First-principles data

Formula	Space group	Case	Functional	Remark	Calculated band gap [eV]
Th₄MnFe₃Si₄	P-42m	-	HSE06	-	0.00
YCoRh₂C	P4/mmm	-	r2SCAN	-	0.00
Rb3VSe4	I-43m	-	HSE06	-	2.11
AlSe	R3m	-	G0W0 with spin-orbit coupling	-	2.21
Y6C3Te2	R-3m	-	r2SCAN	-	0.00
C₇H₆N₄S₃	P2₁	-	HSE06	-	1.79
YIr₂Zn	R3m	on the lattice of YCo2Zn	HISS	doubtful: it relaxed to a cell whose proportions differ from the given one's by over 8%	0.00
La₃TiO₄Cl₅	Pnma	-	r2SCAN	-	3.95
Pb₂Ti₃O₈	C2/m	+1.5% biaxial strain in the (010) plane	SCAN0	-	4.01
BiRhIrO₆	P4₂nm	-	HSE06	-	0.00
Mn3Fe2Co2	R-3m	(11-20) surface, 4.8 Å film	vdW-DF3-opt1	doubtful	0.00
Sr₁₃Al₆Si₈O	C2/m	-	HSE06	-	0.00
TlAl(SO4)2	P-3m1	-	HSE06	-	6.67
Ra4BaO5	R-3m	-	HSE06	-	3.57
Lu₄ZrAg₅	P4/mmm	on the lattice of Sc4ZrAg5	HSE12s	-	0.00
LiMgAlP2	P-4m2	-	r2SCAN	-	1.39
CaReBr₅Cl	P1	on the lattice of CaMnBr5Cl	HSE06	-	2.44
K₂PdAs₂	Cmcm	-	HSE06	-	1.56
Cs₃K₂AgSb₂	R-3m	-3.6% biaxial strain in the (10-10) plane, other dimensions held	evGW0@PBEsol	-	2.15
LiSmEu₂O₄	Pnma	-	HSE06	4f levels left out	0.81
Ba₂ZrMnO₆	Fm-3m	-	HISS	not the ground state	3.80
C3Cl3N3	C2/c	at 2 GPa	LDA	-	3.29
CsRuO₃(ClO₃)	R-3m	-	r2SCAN	-	0.00
Nb4WMo3	P4/mmm	-	r2SCAN	-	0.00